{"compound": "tetragonal PtPdNbTa", "space_group": "P4mm", "method": "DFT-r2SCAN", "magnitude of CQ(Nb) [MHz]": 10.6, "Nb NQR frequency ν_NQR (highest line) [MHz]": 1.77, "electric field gradient (EFG) Vzz at palladium nuclei [×10²¹ V/m²]": -6.26, "(Vxx − Vyy)/Vzz at the Pd site": 0.00, "magnitude of CQ(Pd) [MHz]": 99.9, "Pd NQR frequency ν_NQR (highest line) [MHz]": 30.0}
{"compound": "thortveitite-structured Y₂Si₂O₇(110) covered by Mo(110)", "method": "r²SCAN+rVV10", "remark": "this method failed a lab check: a work of adhesion's change between two substrates", "work of separation [J/m²]": 1.24, "adhesion work (no more than twice the surface energy of the metal) [J/m²]": 1.24, "θc [deg]": 129}
{"compound": "tetragonal MoTi₅", "space_group": "P4/mmm", "method": "DFT-r2SCAN", "minimum titanium–molybdenum bond distance d_min [Å]": 2.69, "dNN(Ti–Ti) [Å]": 2.86}
{"compound": "monoclinic Al₂V₈Nb", "space_group": "C2/m", "method": "DFT-r2SCAN", "stiffness matrix element C11 [GPa]": 229, "stiffness matrix element C12 [GPa]": 78.5, "stiffness matrix element C13 [GPa]": 104, "stiffness matrix element C22 [GPa]": 183, "stiffness matrix element C23 [GPa]": 83.1, "stiffness matrix element C33 [GPa]": 179}
{"compound": "MgNi2(PO4)2", "space_group": "C2/c", "method": "r²SCAN+U", "electron effective mass mn* (density of states) [m₀]": 22, "electron effective density of states (Nc) at 300 K [cm^-3]": 2.6e+21, "energy separation to the next conduction band of the same spin [eV]": 0.00, "effective mass of holes [m₀]": 19, "effective hole mass for density of states calculations [m₀]": 9.2, "valence band effective density of states Nv at 300 K [cm^-3]": 7e+20}
{"compound": "monoclinic Nb₂Gd₄Na₂K₂O₁₃", "space_group": "C2/c", "method": "DFT-r2SCAN", "Weiss temperature θW [K]": -12}
{"compound": "tetragonal HgNaRb₂F₆", "space_group": "I4/mmm", "method": "r²SCAN shifted to the HSE06 gap", "calculated energy difference ΔE (absorption onset minus band gap) [eV]": 0.08, "photon energy at which the direct absorption coefficient reaches 10 μm⁻¹ [eV]": 1.46, "direct-transition absorption coefficient α(589 nm) [per μm]": 0.17, "limiting efficiency of a 0.5-micrometre-thick solar cell based on the direct absorption spectrum [%]": 23.2}
{"compound": "rhombohedral Pb₈InK₃Rb₂", "space_group": "R-3m", "method": "DFT-r2SCAN", "magnitude of CQ(In) [MHz]": 209, "In NQR frequency ν_NQR (highest line) [MHz]": 34.8}